Simulation summary

Within DFT-PBEsol, NbV3Se8 (C2/m) (remark: another spin order may be lower) is found to have a net magnetic moment of 3.65 μB per formula unit. Cr2Mn3S6 (P-3m1, no. 164) was studied in DFT-r2SCAN (remark: the magnetic order is undecided), where its magnetic moment per formula unit equals 11.0 μB. Within r2SCAN+U, F6KMnTl (P-31c, no. 163) is found to have a total spin moment of 5.00 μB per formula unit. O6Sr2TaYb (P21/c, no. 14) was studied in DFT-r2SCAN (remark: the magnetic order is undecided), where its total spin moment equals 0.00 μB/formula unit. HfTe6VW (P3m1, no. 156) was studied in MS-PBEl (remark: another spin order may be lower), where its net moment per formula unit equals 1.34 μB. Within DFT-r2SCAN, farringtonite-type Co3O8P2 (remark: other calculations of this phase find no net moment) is found to have a net moment per formula unit of 3.00 μB. As2Ca4Ga2Te3 (R-3m, no. 166) was studied in r2SCAN+rVV10, where its total magnetic moment equals 0.00 μB per formula unit. Within HSEsol, Rb2Sn4TeCl8 (P-1) is found to have a net moment of 0.00 μB/formula unit.